DFT results

r2SCAN meta-GGA run on tetragonal RhPd12Au3 in P4/mmm finished: energy above hull = 16 meV/atom, cohesive energy = 4.08 eV/atom, states at Fermi level = 1.05 per eV per atom, unenhanced Sommerfeld coefficient = 39.7 mJ/(mol K²), density = 13.3 g/cm³, formation energy with spin-orbit coupling = -0.032 eV/atom
r2SCAN meta-GGA run on tetragonal Cu2MgSnSe4 (copper magnesium tin selenide) in P-42m finished: vibrational entropy (50 K) = 45.6 J/(mol K), vibrational entropy (100 K) = 117.6 J/(mol K), vibrational entropy (200 K) = 228.0 J/(mol K), vibrational entropy (298 K) = 301.6 J/(mol K), vibrational entropy (600 K) = 436.8 J/(mol K), vibrational entropy (1000 K) = 538.4 J/(mol K)
DFT (PBEsol) run on K2NiF4-type Ca2SiO4 in I4/mmm finished: lowest optical phonon at the zone centre (negative if imaginary) = 193.2 cm⁻¹, mean linear thermal expansion coefficient at 300 K = 9.939 10⁻⁶/K, mean Grüneisen parameter at 300 K = 1.709, heat capacity at constant pressure at 300 K = 130.83 J/(mol K), entropy at 298.15 K = 115.08 J/(mol K) [expt.: Ca2SiO4 (phase not stated): heat capacity = 128.8 J/(mol K) (single crystal, 298 K), standard entropy = 120.5 J/(mol K) (298 K); Ca2SiO4 (β, P21/c): linear thermal expansion coefficient = 14.4 10⁻⁶/K (298 to 1273 K)]
r2SCAN+U run on orthorhombic SrLaMn2O6 (half-doped LSMO) in Imm2 finished: energy above hull = 0.0 meV/atom, states at Fermi level = 0.11 per eV per atom, unenhanced Sommerfeld coefficient = 2.5 mJ/(mol K²), density = 6.23 g/cm³ [expt.: La0.5Sr0.5MnO3 (alloy, rhombohedral perovskite, R-3c): density = 6.24 g/cm³ (powder XRD Rietveld)]
PBEsol+DMFT run on LaCoSnN in P4/nmm finished: electronic heat capacity coefficient γ = 12.004 mJ/(mol K²)
r2SCAN meta-GGA run on Ni2Al5 in P63/mmc finished: energy above hull = 32 meV/atom, cohesive energy = 4.33 eV/atom, states at Fermi level = 0.40 per eV per atom, unenhanced Sommerfeld coefficient = 6.58 mJ/(mol K²), density = 4.31 g/cm³
r2SCAN meta-GGA run on tetragonal CaMoRuP2 in I-4m2 finished: energy above hull = 113 meV/atom, cohesive energy = 4.97 eV/atom, states at Fermi level = 0.50 per eV per atom, unenhanced Sommerfeld coefficient = 5.95 mJ/(mol K²), density = 5.92 g/cm³
r2SCAN meta-GGA run on rhombohedral CoIrTe6 in R-3 finished: energy above hull = 96 meV/atom, cohesive energy = 3.30 eV/atom, states at Fermi level = 0.37 per eV per atom, unenhanced Sommerfeld coefficient = 7.04 mJ/(mol K²), density = 8.69 g/cm³, formation energy with spin-orbit coupling = -0.114 eV/atom
r2SCAN meta-GGA run on tetragonal GdCuSb2 in P4/nmm finished: energy above hull = 0.0 meV/atom, cohesive energy = 3.95 eV/atom, states at Fermi level = 0.30 per eV per atom, unenhanced Sommerfeld coefficient = 2.84 mJ/(mol K²), density = 8.33 g/cm³, formation energy with spin-orbit coupling = -0.703 eV/atom
r2SCAN meta-GGA run on monoclinic Y2Fe2B2C in C2/m finished: energy above hull = 45 meV/atom, cohesive energy = 5.75 eV/atom, states at Fermi level = 0.32 per eV per atom, unenhanced Sommerfeld coefficient = 5.32 mJ/(mol K²), density = 5.74 g/cm³
r2SCAN meta-GGA run on cubic Mn2IrAl in F-43m finished: energy above hull = 18 meV/atom, cohesive energy = 4.83 eV/atom, states at Fermi level = 0.57 per eV per atom, unenhanced Sommerfeld coefficient = 5.36 mJ/(mol K²), density = 9.87 g/cm³, formation energy with spin-orbit coupling = -0.528 eV/atom
PBEsol+DMFT run on monoclinic V3Cr5C4O4 in Cm finished: electronic heat capacity coefficient γ = 74.94 mJ/(mol K²)